Simulation summary

| Crystal | Symmetry | Theory | ρ [g/cm^3] | E<sub>hull</sub> (compound itself excluded from the hull) [meV atom⁻¹] | E<sub>coh</sub> [eV/atom] | DOS(E<sub>F</sub>) [per eV per atom] |
|---|---|---|---|---|---|---|
| RuSc<sub>3</sub>C<sub>4</sub> | Immm, No. 71 | r2SCAN | 5.12 | -93 | 6.69 | 0.32 |